First-principles data

- SrZnIn (space group P63/mmc, no. 194): DFT (r2SCAN) absorption cross section per particle volume (C_abs/V) for a small sphere immersed in water, 400 to 700 nm 30 μm²/μm³, absorption cross section per particle volume (C_abs/V) for a small sphere immersed in water, 700 to 1350 nm 5.3 μm²/μm³
- Ba4YFe3O12 (space group P-1): r²SCAN+U second-order elastic constant C45 -2.0 GPa, second-order elastic constant C46 -0.5 GPa, second-order elastic constant C56 4.4 GPa
- 2H-cuprous ferrite: r²SCAN+U formation energy -1.3 eV per atom [lab value: CuFeO2 (R-3m): formation enthalpy -122.5 kcal/mol, or -1.328 eV/atom (298 K)]
- HfFe2Pd9 (space group P4/mmm, no. 123): DFT (r2SCAN) magnetic polarization J 0.59 T, degree of spin polarisation at the Fermi energy -26 %
- Ti2Sn3C5 (space group R3m): PBEsol+DMFT maximum long-time d-shell magnetic moment in the paramagnetic phase 0.027 μ_B, largest instantaneous d-shell magnetic moment 1.470 μ_B
- Ca2ZrTiGe2O10 (space group P-1), at 300 K: DFT (r2SCAN) cubic-to-harmonic force ratio in percent at classical thermal displacements 15, 4ph percentage of the scattering rate of heat-carrying modes 14, Wigner coherence term as a percentage of total κL 19
- Tl6AlGaPtO8 (space group F-43m, no. 216): EV93 calculated E_gap 1.0 eV
- C8H6ClNO2 (space group P212121, no. 19): r²SCAN+rVV10 shifted to the HSE06 gap refractive index along the a axis at 589 nm 1.81, refractive index nb at 589 nm 1.98, nc(589 nm) 1.83
- ZnBi2F8 (space group C2/m, no. 12): SevenNet-l3i5 (machine-learned potential) wavenumber of the lowest-lying optical phonon at the Brillouin zone centre (negative if imaginary) 68.76 cm⁻¹
- Ca2MgBi2 (space group Cmc21, no. 36), electrons as charge carriers: HSE06 with spin–orbit coupling peak thermoelectric power factor per relaxation time at room temperature 4.0 ×10¹⁰ W/(m K² s)
- Ba2CdB6O12 (space group R-3, no. 148): DFT (r2SCAN) Ba RMS displacement per axis at 0 K 0.038 angstrom, Cd RMS displacement per axis at 0 K 0.038 angstrom, B RMS displacement per axis at 0 K 0.056 angstrom, O RMS displacement per axis at 0 K 0.063 angstrom
- Sr2FeO3 (space group Immm, no. 71): r²SCAN with spin–orbit coupling μ_orb of Fe (spins ∥ c) 0.041 μ_B, m_orb(Fe) for M ∥ b 0.040 μ_B